Computed values

- Ag2V3PoS6 [P-62m, No. 189]: r2SCAN mn* parallel to the (001) plane 6.2 m₀, electron m* (∥ c) 0.42 m₀
- Ta5Ga2Si [I4/mcm, No. 140]: r2SCAN lightness (L*) 75, CIELAB a* 0.00, CIE b* 3, chroma C* 3
- film of orthorhombic AuSn4 (001) on hexagonal InGaO3 (0001): r2SCAN+rVV10 with HSE06 band edges (remark: this method failed a lab check: a barrier's change between two metals on one substrate) n-type SBH -0.30 eV, p-type SBH 3.60 eV
- CrSiTeO7 [P1]: r2SCAN+rVV10 density 4.37 g/cm^3, E_hull (compound itself excluded from the hull) 50 meV per atom, atomization energy per atom 5.05 eV per atom
- KYHfTiO6 [F-43m, No. 216]: MS1 average electron effective mass 0.54 m₀
- La3ZnAlS7 [P6_3, No. 173], T = 300 K: r2SCAN lattice contribution to the thermal conductivity along a within one grain of size 100 nm 1.1 W m⁻¹ K⁻¹, lattice contribution to the thermal conductivity along b within one grain of size 100 nm 1.1 W m⁻¹ K⁻¹, κL along c in a single 100 nm grain 1.7 W m⁻¹ K⁻¹
- CdSO4·H2O [P2_1/c, No. 14], Cd self-interstitial: r2SCAN with HSE06 band edges number of unpaired electrons in the +2 charge state 0.00, number of unpaired electrons in the 0 charge state 0.00, number of unpaired electrons in the -1 charge state 1, number of unpaired electrons in the -2 charge state 0.00
- Sc4Co [I4/m]: PBEsol+DMFT largest long-lived d-shell local moment in the paramagnetic state 0.270 Bohr magnetons, maximum short-time (τ = 0) d-shell moment 1.433 Bohr magnetons, quasiparticle mass renormalisation 1.105
- C9H3Cl4NO2 [P2_12_12_1, No. 19]: r2SCAN+rVV10 N 2p electron count per atom (filled states) 3.5, occupied N 2p band centre relative to the VBM -2.82 eV, Cl 3p electron count per atom (filled states) 5.0, occupied Cl 3p band centre relative to the VBM -2.63 eV
- PdCo2AsTe [P2_1/m, No. 11]: r2SCAN average distance from the Co site to its first coordination shell 2.575 angstrom
- Ti2GaC MAX phase [P6_3/mmc, No. 194]: PBEsol+DMFT largest long-lived d-shell local moment in the paramagnetic state 0.090 Bohr magnetons, maximum short-time (τ = 0) d-shell moment 1.550 Bohr magnetons
- BaFe2(PO4)2 [P1, No. 1], inner-shell 2p3/2 electrons of P atoms: r2SCAN+U EB measured from E_VBM 134.10 eV
- Be2Sn2PAs3 [C2, No. 5]: DSH calculated direct band gap 1.579 eV
- MgMnCr2Se6 [R3, No. 146]: r2SCAN d ln M/d ln V 0.72, bulk modulus 73.2 GPa
- LaPtIn [P-62m, No. 189]: r2SCAN intrinsic resistivity at 300 K 68 uOhm cm
- SrPdO(PO4) [C2/c, No. 15]: r2SCAN ε2^inter(3 eV) 2.8, ε2^inter(5 eV) 0.83
- Y3Cu3Sb4 [I-43d, No. 220], Cu-site vacancy: HSE06 charge-state transition level (0/-1) referenced to the VBM 0.01 eV, charge-state transition level (0/-1) under the CBM 0.61 eV
- CsNbS4 [C2/c, No. 15]: r2SCAN+rVV10 mean net atomic charge of Cs from Bader analysis 0.84 e, mean net atomic charge of Nb from Bader analysis 1.99 e, mean net atomic charge of S from Bader analysis -0.71 e
- Cmc21 WP2(010) on F-43m InAs(100): r2SCAN+rVV10 (remark: this method failed a lab check: work of separation) work per unit area to separate the interface into two free surfaces 1.24 J/m2
- hexagonal LaBr3, holes: r2SCAN + SOC maximum S²σ/τ at 300 K 9.3 ×10¹⁰ W/(m K² s), maximum S²σ/τ at 600 K 19 ×10¹⁰ W/(m K² s), maximum S²σ/τ at 900 K 23 ×10¹⁰ W/(m K² s)
- CrN [Pmmn, No. 59]: r2SCAN Cr-3d N(EF) per eV per Cr atom 0.59, N-2p N(EF) per eV per N atom 0.13
- ZnHfF6 [Fm-3m, No. 225], holes: HSE06 + SOC maximum S²σ/τ at 300 K 45 ×10¹⁰ W/(m K² s), maximum S²σ/τ at 600 K 80 ×10¹⁰ W/(m K² s), maximum S²σ/τ at 900 K 99 ×10¹⁰ W/(m K² s)
- PaIBr6 [C2/m, No. 12]: r2SCAN+rVV10 shifted to the HSE06 gap n(0) 2.05, ε_inf 4.19, index of refraction at 589 nm 2.20, zero-frequency electronic birefringence Δn(0) 0.538, birefringence Δn at 589 nm 0.703, direct optical absorption onset E_onset at 1 μm⁻¹ 2.74 eV
- Sc5SiTe5 [C2/m]: r2SCAN+rVV10 (remark: metallic, and in good metals electrons carry most of the heat) B/G 1.50, longitudinal sound velocity 4.70 km/s, shear-wave speed cs 2.79 km/s, average sound velocity 3.09 km/s, Debye characteristic temperature 310 K, minimum lattice thermal conductivity 0.65 W m⁻¹ K⁻¹
- Ba2SnGeN [P2_1/m, No. 11]: r2SCAN+rVV10 mean net atomic charge of Ba from Bader analysis 1.29 e, mean net atomic charge of Sn from Bader analysis -0.74 e, mean net atomic charge of Ge from Bader analysis -0.17 e, mean net atomic charge of N from Bader analysis -1.66 e
- BaZnBe2(BO3)2F2 [P-3, No. 147]: GW (G0W0 from r2SCAN) calculated minimum vertical gap between the valence and conduction bands 8.89 eV, quasiparticle renormalization factor Z at the VBM 0.81, Z_CBM 0.86, bandgap calculated with spin–orbit coupling (SOC) 8.58 eV, calculated direct band gap with SOC 8.89 eV
- Ca2HfO4 [Pbam, No. 55], H in an interstitial position, defect formation energy minimized over growth conditions: r2SCAN with HSE06 band edges defect formation energy at the valence band maximum (q = +1) -1.65 eV, defect formation energy at the valence band maximum (q = -1) 5.28 eV
- MnPtIrO6 [P-31c, No. 163]: HSE06 calculated band gap in one spin channel 3.84 eV
- YZn4 [I4/mmm, No. 139]: r2SCAN calculated bandgap energy 0.0 eV
- TiNb4Ir5 [P4/mmm]: r2SCAN (remark: metallic, and in good metals electrons carry most of the heat) B/G 2.50, longitudinal sound velocity 5.31 km/s, shear-wave speed cs 2.72 km/s, average sound velocity 3.04 km/s, Debye characteristic temperature 362 K, minimum lattice thermal conductivity 0.96 W m⁻¹ K⁻¹
- Cs2RbTl3Br6 [C2/m, No. 12]: r2SCAN+rVV10 shifted to the HSE06 gap direct optical absorption onset E_onset at 1 μm⁻¹ 4.39 eV, calculated optical absorption onset relative to Eg 0.35 eV, direct optical absorption onset E_onset at 10 μm⁻¹ 4.88 eV, optical absorption coefficient for vertical transitions at a wavelength of 589 nm 0.00 per μm, photovoltaic efficiency limit of a 0.5 μm film from direct optical transitions 0.0 %
- rock-salt MgSe [Fm-3m], -4.5% uniaxial strain along [111], other dimensions held: PBEsol wavenumber of the lowest-lying optical phonon at the Brillouin zone centre (negative if imaginary) 212.7 cm-1, average ε∞ 6.622, zero-frequency electronic refractive index (directional average) 2.573, ne − no -0.009; vs lab value: unstrained MgSe (rock salt, Fm-3m): refractive index 2.44 (at 589 nm); unstrained MgSe (rock-salt, Fm-3m): electronic permittivity 5.95